Calculated properties

[r²SCAN] CaPt3P in P4/nmm: isochoric heat capacity C_V at T = 50 K = 50.5 J/(mol K), isochoric heat capacity C_V at T = 100 K = 84.5 J/(mol K), isochoric heat capacity C_V at T = 200 K = 109.0 J/(mol K), isochoric heat capacity C_V at T = 298 K = 116.5 J/(mol K), isochoric heat capacity C_V at T = 600 K = 122.5 J/(mol K), isochoric heat capacity C_V at T = 1000 K = 124.0 J/(mol K)
[r²SCAN] langasite-type Ga2Ba3Ge4O14: isochoric heat capacity C_V at T = 50 K = 83 J/(mol K), isochoric heat capacity C_V at T = 100 K = 200 J/(mol K), isochoric heat capacity C_V at T = 200 K = 350 J/(mol K), isochoric heat capacity C_V at T = 298 K = 435 J/(mol K), isochoric heat capacity C_V at T = 600 K = 527 J/(mol K), isochoric heat capacity C_V at T = 1000 K = 557 J/(mol K)
[r2SCAN+rVV10] Ga2AuAgTe4 in I-4, #82: isochoric heat capacity C_V at T = 50 K = 97.6 J/(mol K), isochoric heat capacity C_V at T = 100 K = 154.4 J/(mol K), isochoric heat capacity C_V at T = 200 K = 185.6 J/(mol K), isochoric heat capacity C_V at T = 298 K = 192.8 J/(mol K), isochoric heat capacity C_V at T = 600 K = 197.6 J/(mol K), isochoric heat capacity C_V at T = 1000 K = 199.2 J/(mol K)
[r2SCAN+U] CoLaB3O7 in Cmme, #67: isochoric heat capacity C_V at T = 50 K = 17 J/(mol K), isochoric heat capacity C_V at T = 100 K = 54 J/(mol K), isochoric heat capacity C_V at T = 200 K = 121 J/(mol K), isochoric heat capacity C_V at T = 298 K = 174 J/(mol K), isochoric heat capacity C_V at T = 600 K = 251 J/(mol K), isochoric heat capacity C_V at T = 1000 K = 280 J/(mol K)
[r2SCAN+rVV10] HgTe (mercury(II) telluride) in F-43m, #216: isochoric heat capacity C_V at T = 50 K = 30.8 J/(mol K), isochoric heat capacity C_V at T = 100 K = 43.0 J/(mol K), isochoric heat capacity C_V at T = 200 K = 48.0 J/(mol K), isochoric heat capacity C_V at T = 298 K = 49.0 J/(mol K), isochoric heat capacity C_V at T = 600 K = 49.6 J/(mol K), isochoric heat capacity C_V at T = 1000 K = 49.8 J/(mol K); vs experiment: heat capacity 53.8 J/(mol K) (300 K)
[r²SCAN] kappa-aluminum(III) oxide (Al2O3): isochoric heat capacity C_V at T = 50 K = 3.0 J/(mol K), isochoric heat capacity C_V at T = 100 K = 17.0 J/(mol K), isochoric heat capacity C_V at T = 200 K = 53.5 J/(mol K), isochoric heat capacity C_V at T = 298 K = 79.0 J/(mol K), isochoric heat capacity C_V at T = 600 K = 109.5 J/(mol K), isochoric heat capacity C_V at T = 1000 K = 119.0 J/(mol K); vs experiment: heat capacity 80.73 J/(mol K) (κ, 298.15 K)
[r²SCAN] Ba(ClO3)2·H2O in C2/c, #15: isochoric heat capacity C_V at T = 50 K = 61 J/(mol K), isochoric heat capacity C_V at T = 100 K = 115 J/(mol K), isochoric heat capacity C_V at T = 200 K = 167 J/(mol K), isochoric heat capacity C_V at T = 298 K = 200 J/(mol K), isochoric heat capacity C_V at T = 600 K = 250 J/(mol K), isochoric heat capacity C_V at T = 1000 K = 271 J/(mol K); vs experiment: heat capacity 51 cal/(mol K) for Ba(ClO3)2(H2O)1 (289 to 320 K, constant value given for the range)
[r²SCAN] ZrIrBi in F-43m: isochoric heat capacity C_V at T = 50 K = 26.4 J/(mol K), isochoric heat capacity C_V at T = 100 K = 53.7 J/(mol K), isochoric heat capacity C_V at T = 200 K = 68.4 J/(mol K), isochoric heat capacity C_V at T = 298 K = 71.7 J/(mol K), isochoric heat capacity C_V at T = 600 K = 74.1 J/(mol K), isochoric heat capacity C_V at T = 1000 K = 74.7 J/(mol K)